Simulation summary

Within r2SCAN+rVV10, La₂Co [C2/m, monoclinic] is found to have a hull distance of 60 meV/atom, an atomisation energy per atom of 4.47 eV/atom, a D(EF) of 0.62 per eV per atom, a Sommerfeld constant without mass enhancement of 4.35 mJ/(mol K²) and a mass per unit volume of 6.72 g/cm^3.
D022 NbAl3 [I4/mmm] was studied in PET-OMAD-S (machine-learned potential), where its 298.15 K entropy equals 94.72 J/(mol K).
O3-NaScO₂ was studied in r2SCAN, where its phonon entropy at 50 K equals 1.6 J/(mol K), its phonon entropy at 100 K equals 12.0 J/(mol K), its phonon entropy at 200 K equals 43.6 J/(mol K), its phonon entropy at 298 K equals 72.4 J/(mol K), its phonon entropy at 600 K equals 134.0 J/(mol K) and its phonon entropy at 1000 K equals 183.2 J/(mol K).
Within PBEsol+DMFT, CoCN2 [P63/mmc] is found to have an electronic heat capacity coefficient of 5.448 mJ/(mol K²).
TbCo₁₂B₆ [R-3m, rhombohedral] was studied in r2SCAN, where its hull distance equals 20 meV/atom, its D(EF) equals 0.58 per eV per atom, its Sommerfeld constant without mass enhancement equals 25.8 mJ/(mol K²), its mass per unit volume equals 8.34 g/cm^3 and its μ_net without 4f moments equals 9.57 μB per formula unit.
As–Sb–Se glass (14 at.% As, 25 at.% Sb and 61 at.% Se) was studied in r2SCAN+rVV10 (remark: a learned potential made the glass), where its vibrational entropy (300 K) equals 5.30 k_B per atom and its zero-point vibrational energy equals 23.2 meV/atom.
Ge–Sb–Te–Se glass (32 at.% Ge, 26 at.% Sb, 28 at.% Te and 14 at.% Se) was studied in r2SCAN+rVV10 (remark: a learned potential made the glass), where its vibrational entropy (300 K) equals 5.40 k_B per atom and its zero-point vibrational energy equals 21.7 meV/atom.
Within PBEsol+DMFT, Ti₆AgAl [P-6m2, hexagonal] is found to have an electronic heat capacity coefficient of 43.520 mJ/(mol K²).
Within r2SCAN, FeRu5Al6 [Immm] is found to have a hull distance of 0.0 meV/atom, an atomisation energy per atom of 5.49 eV/atom, a D(EF) of 0.29 per eV per atom, a Sommerfeld constant without mass enhancement of 8.2 mJ/(mol K²) and a mass per unit volume of 7.52 g/cm^3.
La₃Pt₃Sb₄ [I-43d, cubic] was studied in r2SCAN+rVV10, where its hull distance equals 34 meV/atom, its atomisation energy per atom equals 5.41 eV/atom, its D(EF) equals 0.79 per eV per atom, its Sommerfeld constant without mass enhancement equals 18.6 mJ/(mol K²), its mass per unit volume equals 9.88 g/cm^3 and its heat of formation with spin-orbit effects included equals -1.180 eV/atom.
Within r2SCAN, CaEuAuN [Cmcm, orthorhombic] is found to have a hull distance of 0.0 meV/atom, an atomisation energy per atom of 4.11 eV/atom, a D(EF) of 0.59 per eV per atom, a Sommerfeld constant without mass enhancement of 5.56 mJ/(mol K²), a mass per unit volume of 8.22 g/cm^3 and a heat of formation with spin-orbit effects included of -0.988 eV/atom.
CaYGa₂ [Fm-3m, cubic] was studied in r2SCAN, where its hull distance equals 101 meV/atom, its atomisation energy per atom equals 3.52 eV/atom, its D(EF) equals 0.45 per eV per atom, its Sommerfeld constant without mass enhancement equals 4.24 mJ/(mol K²) and its mass per unit volume equals 4.78 g/cm^3.
Within PBEsol+DMFT, Ti₂GaN [P6₃/mmc, hexagonal] (+1.5% [0001] uniaxial strain) is found to have an electronic heat capacity coefficient of 4.804 mJ/(mol K²).
Ta₅VMo₆ [Immm, orthorhombic] was studied in r2SCAN, where its hull distance equals 30 meV/atom, its atomisation energy per atom equals 6.69 eV/atom, its D(EF) equals 0.61 per eV per atom, its Sommerfeld constant without mass enhancement equals 17.3 mJ/(mol K²), its mass per unit volume equals 13.02 g/cm^3 and its heat of formation with spin-orbit effects included equals -0.172 eV/atom.
Within r2SCAN, Ca4Ag2Ga [R-3m] is found to have a hull distance of 55 meV/atom, an atomisation energy per atom of 2.71 eV/atom, a D(EF) of 0.58 per eV per atom, a Sommerfeld constant without mass enhancement of 9.52 mJ/(mol K²) and a mass per unit volume of 3.77 g/cm^3.
Within PBEsol+DMFT, Nb6GeSb [Pm-3] (1 + 1 superlattice) is found to have an electronic heat capacity coefficient of 31.408 mJ/(mol K²).
Within r2SCAN, Zr6N5 [C2/m] is found to have a hull distance of 0.0 meV/atom, an atomisation energy per atom of 7.08 eV/atom, a D(EF) of 0.38 per eV per atom, a Sommerfeld constant without mass enhancement of 9.8 mJ/(mol K²) and a mass per unit volume of 7.06 g/cm^3.
Within r2SCAN, ordered Ba₀.₅Ca₀.₅P₂O₆ [P2₁/c, monoclinic] is found to have a Cv(50 K) of 28.8 J/(mol K), a Cv(100 K) of 63.9 J/(mol K), a Cv(200 K) of 113.4 J/(mol K), a Cv(298 K) of 144.0 J/(mol K), a Cv(600 K) of 190.8 J/(mol K) and a Cv(1000 K) of 210.6 J/(mol K).
Within r2SCAN+rVV10, Na₂CeSnCl₈ [P2/m, monoclinic] is found to have a hull distance of 108 meV/atom, an atomisation energy per atom of 3.66 eV/atom, a D(EF) of 0.59 per eV per atom, a Sommerfeld constant without mass enhancement of 16.8 mJ/(mol K²), a mass per unit volume of 2.97 g/cm^3 and a heat of formation with spin-orbit effects included of -1.940 eV/atom.
Within r2SCAN, Fe13Zn3 [Amm2] is found to have a hull distance of 26 meV/atom, an atomisation energy per atom of 4.05 eV/atom, a D(EF) of 0.61 per eV per atom, a Sommerfeld constant without mass enhancement of 22.9 mJ/(mol K²) and a mass per unit volume of 7.93 g/cm^3.
Within r2SCAN, L10-ordered MnGa is found to have a mean atomic volume Vat (T = 300 K) of 14.36 Å³/atom, a density ρ at T = 300 K of 7.21 g/cm^3, a B_static of 99 GPa, a 0 K bulk modulus of 96 GPa, a 300 K bulk modulus of 91 GPa and a heat capacity Cp at 300 K of 49.0 J/(mol K).
Within r2SCAN, U₃Ni₂P₄ [C2/m, monoclinic] is found to have a hull distance of 86 meV/atom, an atomisation energy per atom of 5.40 eV/atom, a D(EF) of 0.73 per eV per atom, a Sommerfeld constant without mass enhancement of 15.57 mJ/(mol K²), a mass per unit volume of 9.86 g/cm^3 and a heat of formation with spin-orbit effects included of -1.053 eV/atom.
Ba₈Ge₂P [C2/m, monoclinic] was studied in r2SCAN, where its hull distance equals 77 meV/atom, its atomisation energy per atom equals 3.05 eV/atom, its D(EF) equals 0.34 per eV per atom, its Sommerfeld constant without mass enhancement equals 8.8 mJ/(mol K²) and its mass per unit volume equals 4.57 g/cm^3.
LaRe₄GeSi [Amm2, orthorhombic] was studied in r2SCAN, where its hull distance equals 0.0 meV/atom, its atomisation energy per atom equals 6.51 eV/atom, its D(EF) equals 0.48 per eV per atom, its Sommerfeld constant without mass enhancement equals 7.98 mJ/(mol K²), its mass per unit volume equals 13.12 g/cm^3 and its heat of formation with spin-orbit effects included equals -0.396 eV/atom.
SrIr₂GeAs [I4mm, tetragonal] was studied in r2SCAN, where its hull distance equals 26 meV/atom, its atomisation energy per atom equals 5.26 eV/atom, its D(EF) equals 0.34 per eV per atom, its Sommerfeld constant without mass enhancement equals 4.05 mJ/(mol K²), its mass per unit volume equals 10.29 g/cm^3 and its heat of formation with spin-orbit effects included equals -0.674 eV/atom.
ordered K₀.₅Na₁.₅ZnGe [Pm, monoclinic] was studied in r2SCAN, where its hull distance equals 22 meV/atom, its atomisation energy per atom equals 2.03 eV/atom, its D(EF) equals 0.02 per eV per atom, its Sommerfeld constant without mass enhancement equals 0.20 mJ/(mol K²) and its mass per unit volume equals 3.17 g/cm^3.
FeNiZn₄Cd₂ [P4/mmm, tetragonal] was studied in PBEsol+DMFT, where its electronic heat capacity coefficient equals 71.576 mJ/(mol K²).
Within r2SCAN, Mn6FeCo [P4/mmm] is found to have a Cv(50 K) of 31.2 J/(mol K), a Cv(100 K) of 107.2 J/(mol K), a Cv(200 K) of 168.0 J/(mol K), a Cv(298 K) of 184.0 J/(mol K), a Cv(600 K) of 196.0 J/(mol K) and a Cv(1000 K) of 198.4 J/(mol K).
La₅Rh₂Ge₅ [C2/m, monoclinic] was studied in r2SCAN, where its hull distance equals 97 meV/atom, its atomisation energy per atom equals 5.04 eV/atom, its D(EF) equals 0.48 per eV per atom, its Sommerfeld constant without mass enhancement equals 13.7 mJ/(mol K²) and its mass per unit volume equals 7.02 g/cm^3.
Ca₂CuZn₇ [P-4m2, tetragonal] was studied in r2SCAN, where its hull distance equals 49 meV/atom, its atomisation energy per atom equals 2.05 eV/atom, its D(EF) equals 0.48 per eV per atom, its Sommerfeld constant without mass enhancement equals 11.3 mJ/(mol K²) and its mass per unit volume equals 5.50 g/cm^3.
Zr₃Fe₂Si₄ [C2/m, monoclinic] was studied in r2SCAN, where its hull distance equals 44 meV/atom, its atomisation energy per atom equals 5.71 eV/atom, its D(EF) equals 0.43 per eV per atom, its Sommerfeld constant without mass enhancement equals 9.18 mJ/(mol K²) and its mass per unit volume equals 5.89 g/cm^3.
Within r2SCAN, Cr₃RuIr₄ [Pmma, orthorhombic] is found to have a hull distance of 0.0 meV/atom, an atomisation energy per atom of 5.88 eV/atom, a D(EF) of 0.69 per eV per atom, a Sommerfeld constant without mass enhancement of 12.96 mJ/(mol K²), a mass per unit volume of 15.61 g/cm^3 and a heat of formation with spin-orbit effects included of -0.228 eV/atom.